r²SCAN predicts that the (201) surface of Hf8N5 in P-4m2 has a surface energy of 2.20 J/m2.

r²SCAN gives the (011) facet of BaYCuS3 in Cmcm (outermost layer Cu, subsurface S) a surface energy of 0.59 J/m2.